We ran DFT (r2SCAN) on Sr3Pt8Ga (space group R3m) and found that its average net Bader charge per Sr atom is 1.40 e, its average net Bader charge per Pt atom is -0.58 e and its average net Bader charge per Ga atom is 0.48 e.

When NiZnSb (space group No. 216) is calculated with DFT (r2SCAN), the average net Bader charge per Ni atom is -0.41 e, the average net Bader charge per Zn atom is 0.41 e and the average net Bader charge per Sb atom is 0.01 e.

When La3CoInS7 (space group No. 173) is calculated with DFT (r2SCAN), the average net Bader charge per La atom is 1.96 e, the average net Bader charge per Co atom is 0.95 e, the average net Bader charge per In atom is 1.32 e and the average net Bader charge per S atom is -1.16 e.

We ran DFT (r2SCAN) on La2AgCuO2S2 (space group No. 115) and found that its average net Bader charge per Ag atom is 0.27 e, its average net Bader charge per La atom is 2.06 e, its average net Bader charge per Cu atom is 0.44 e, its average net Bader charge per O atom is -1.34 e and its average net Bader charge per S atom is -1.08 e.

We ran DFT (r2SCAN) on CaVOS2 (space group C2/m) and found that its average net Bader charge per Ca atom is 1.57 e, its average net Bader charge per V atom is 1.77 e, its average net Bader charge per O atom is -1.25 e and its average net Bader charge per S atom is -1.05 e.

We ran r2SCAN+rVV10 on BaTiSe3 (space group No. 194) and found that its average net Bader charge per Ba atom is 1.52 e, its average net Bader charge per Ti atom is 1.70 e and its average net Bader charge per Se atom is -1.07 e.

We ran DFT (r2SCAN) on Zr3Ni3Ga8 (space group No. 12) and found that its average net Bader charge per Zr atom is 1.50 e, its average net Bader charge per Ni atom is -0.72 e and its average net Bader charge per Ga atom is -0.29 e.

When Zr2Ru5Si2Sb (space group No. 127) is calculated with DFT (r2SCAN), the average net Bader charge per Zr atom is 1.75 e, the average net Bader charge per Ru atom is -0.96 e, the average net Bader charge per Si atom is 0.52 e and the average net Bader charge per Sb atom is 0.23 e.

When (H3O)UVO6 (space group P21/c) is calculated with r2SCAN+rVV10, the average net Bader charge per U atom is 3.06 e, the average net Bader charge per V atom is 2.27 e, the average net Bader charge per O atom is -1.05 e and the average net Bader charge per H atom is 0.67 e.

We ran r2SCAN+rVV10 on NbNiTe2 (space group No. 14) and found that its average net Bader charge per Ni atom is -0.26 e, its average net Bader charge per Nb atom is 1.15 e and its average net Bader charge per Te atom is -0.44 e.

When Sr3Pd2Ag9 (space group Immm) is calculated with DFT (r2SCAN), the average net Bader charge per Sr atom is 1.41 e, the average net Bader charge per Pd atom is -0.53 e and the average net Bader charge per Ag atom is -0.35 e.

We ran r2SCAN+U on Sr2NiO4 (space group No. 227) and found that its average net Bader charge per Sr atom is 1.57 e, its average net Bader charge per Ni atom is 1.57 e and its average net Bader charge per O atom is -1.18 e.

We ran DFT (r2SCAN) on LiPa2PuS4 (space group P2/m) and found that its average net Bader charge per Li atom is 0.91 e, its average net Bader charge per Pa atom is 1.70 e, its average net Bader charge per Pu atom is 1.52 e and its average net Bader charge per S atom is -1.46 e.

We ran r2SCAN+rVV10 on Tl6Se2S (space group No. 12) and found that its average net Bader charge per Tl atom is 0.45 e, its average net Bader charge per Se atom is -0.87 e and its average net Bader charge per S atom is -0.97 e.

When C8H5BrN4 (space group P21/c) is calculated with r2SCAN+rVV10, the average net Bader charge per C atom is 0.57 e, the average net Bader charge per H atom is 0.12 e, the average net Bader charge per N atom is -1.28 e and the average net Bader charge per Br atom is -0.02 e.

We ran DFT (r2SCAN) on CaYNi4P4 (space group No. 123) and found that its average net Bader charge per Ca atom is 1.37 e, its average net Bader charge per Y atom is 1.72 e, its average net Bader charge per Ni atom is -0.02 e and its average net Bader charge per P atom is -0.76 e.

We ran DFT (r2SCAN) on PtCu2AuZn4 (space group No. 25) and found that its average net Bader charge per Pt atom is -1.04 e, its average net Bader charge per Cu atom is 0.10 e, its average net Bader charge per Au atom is -0.84 e and its average net Bader charge per Zn atom is 0.42 e.

When C8H9N3O (space group P-1) is calculated with r2SCAN+rVV10, the average net Bader charge per C atom is 0.54 e, the average net Bader charge per H atom is 0.08 e, the average net Bader charge per O atom is -1.25 e and the average net Bader charge per N atom is -1.27 e.

When Y4NbN5 (space group No. 79) is calculated with DFT (r2SCAN), the average net Bader charge per Y atom is 1.88 e, the average net Bader charge per Nb atom is 2.02 e and the average net Bader charge per N atom is -1.91 e.

When hexagonal BaVSe3 (space group No. 194) is calculated with DFT (r2SCAN), the average net Bader charge per Ba atom is 1.53 e, the average net Bader charge per V atom is 1.42 e and the average net Bader charge per Se atom is -0.98 e.

We ran DFT (r2SCAN) on RhPtAgSn (space group No. 216) and found that its average net Bader charge per Rh atom is -0.34 e, its average net Bader charge per Pt atom is -0.70 e, its average net Bader charge per Ag atom is 0.13 e and its average net Bader charge per Sn atom is 0.91 e.

When YFe4As12 (space group No. 204) is calculated with DFT (r2SCAN), the average net Bader charge per Y atom is 1.80 e, the average net Bader charge per Fe atom is 0.24 e and the average net Bader charge per As atom is -0.23 e.

When KAlP2S7 (space group No. 5) is calculated with DFT (r2SCAN), the average net Bader charge per K atom is 0.88 e, the average net Bader charge per Al atom is 2.36 e, the average net Bader charge per P atom is 1.60 e and the average net Bader charge per S atom is -0.92 e.

We ran DFT (r2SCAN) on Zr3NiPdAuZn3 (space group No. 174) and found that its average net Bader charge per Zr atom is 1.61 e, its average net Bader charge per Ni atom is -1.41 e, its average net Bader charge per Pd atom is -1.55 e, its average net Bader charge per Au atom is -1.31 e and its average net Bader charge per Zn atom is -0.19 e.